DFT results

Mo2S2SeTe in P3m1 | PBEsol+DMFT | Sommerfeld coefficient γ: 5.634 mJ/(mol K²)
Cs2KVF6 in R-3m | r2SCAN+U | Cv (T = 50 K): 81 J/(mol K) | Cv (T = 100 K): 144 J/(mol K) | Cv (T = 200 K): 202 J/(mol K) | Cv (T = 298 K): 224 J/(mol K) | Cv (T = 600 K): 242 J/(mol K) | Cv (T = 1000 K): 247 J/(mol K)
RhNiAg4 in Pmmm | PBEsol+DMFT | Sommerfeld coefficient γ: 21.618 mJ/(mol K²)
a-Hf28.6Si3.4Al1.7O66.4 | r2SCAN+rVV10 (remark: a learned potential made the glass) | vibrational entropy at 300 K: 2.32 k_B per atom | zero-point vibrational energy (ZPVE): 72.3 meV per atom
TiTaZn4 in P4/mmm | PBEsol+DMFT | Sommerfeld coefficient γ: 8.790 mJ/(mol K²)
Ta3Pd in Pm-3n | PBEsol+DMFT | Sommerfeld coefficient γ: 7.844 mJ/(mol K²)
ThSbNSe2 in P4/nmm | r2SCAN+rVV10 | energy above hull (E_hull): 0.0 meV per atom | atomisation energy per atom: 5.13 eV per atom | electronic DOS g(E_F): 0.005 per eV per atom | Sommerfeld constant without mass enhancement: 0.055 mJ/(mol K²) | density: 7.32 g cm⁻³ | formation energy with SOC: -1.261 eV per atom
WIr3 in Pm-3m | r²SCAN | softest optical mode frequency at q = 0 (negative if unstable): 103.6 cm⁻¹ | average linear thermal expansion coefficient at 300 K: 6.850 ppm/°C | mean Gruneisen parameter ⟨γ⟩ (300 K): 2.777 | constant-pressure heat capacity (Cp) at 300 K: 99.60 J/(mol K) | S(298.15 K): 146.60 J/(mol K)
La3Rh in Cmcm | r²SCAN | energy above hull (E_hull): 38 meV per atom | atomisation energy per atom: 4.75 eV per atom | electronic DOS g(E_F): 1.14 per eV per atom | Sommerfeld constant without mass enhancement: 10.72 mJ/(mol K²) | density: 6.80 g cm⁻³
Sr2MgPd2 in Fdd2 | r²SCAN | energy above hull (E_hull): 9 meV per atom | atomisation energy per atom: 3.27 eV per atom | electronic DOS g(E_F): 0.39 per eV per atom | Sommerfeld constant without mass enhancement: 4.65 mJ/(mol K²) | density: 5.29 g cm⁻³
Sc3CoCu2 in P4/mmm | r²SCAN | energy above hull (E_hull): 0.0 meV per atom | atomisation energy per atom: 4.39 eV per atom | electronic DOS g(E_F): 0.61 per eV per atom | Sommerfeld constant without mass enhancement: 8.64 mJ/(mol K²) | density: 5.38 g cm⁻³
Sc5In2Te2 in Cmce | r²SCAN | energy above hull (E_hull): 8 meV per atom | atomisation energy per atom: 4.15 eV per atom | electronic DOS g(E_F): 0.43 per eV per atom | Sommerfeld constant without mass enhancement: 9.18 mJ/(mol K²) | density: 5.44 g cm⁻³ | formation energy with SOC: -0.870 eV per atom
TaV4S8 in C2/m | PBEsol+DMFT | Sommerfeld coefficient γ: 125.42 mJ/(mol K²)
SrMgZn17 in R3m | r²SCAN | energy above hull (E_hull): 86 meV per atom | atomisation energy per atom: 1.60 eV per atom | electronic DOS g(E_F): 0.29 per eV per atom | Sommerfeld constant without mass enhancement: 12.9 mJ/(mol K²) | density: 6.75 g cm⁻³
ZrNiSn in P63mc | r²SCAN | energy above hull (E_hull): 111 meV per atom | atomisation energy per atom: 5.18 eV per atom | electronic DOS g(E_F): 0.17 per eV per atom | Sommerfeld constant without mass enhancement: 1.20 mJ/(mol K²) | density: 8.05 g cm⁻³ | formation energy with SOC: -0.643 eV per atom [experiment: ZrNiSn (MgAgAs type, F-43m): density = 7.81 g/cm³ (X-ray density, X-ray powder diffraction)]
Ca2Ni3RuP4 in P-4m2 | r²SCAN | energy above hull (E_hull): 73 meV per atom | atomisation energy per atom: 4.68 eV per atom | electronic DOS g(E_F): 0.59 per eV per atom | Sommerfeld constant without mass enhancement: 13.8 mJ/(mol K²) | density: 5.46 g cm⁻³